compound & symmetry & system & method & 600 K Seebeck coefficient when doped to 1e+18 carriers per cubic centimeter [μV/K] & 600 K Seebeck coefficient when doped to 1e+19 carriers per cubic centimeter [μV/K] & 600 K Seebeck coefficient when doped to 1e+20 carriers per cubic centimeter [μV/K] & 600 K Seebeck coefficient when doped to 1e+21 carriers per cubic centimeter [μV/K] \\
\hline
orthorhombic BaNb$_2$O$_6$ & C222$_1$ & electrons & HSE06 with spin–orbit coupling & -741 & -543 & -344 & -144 \\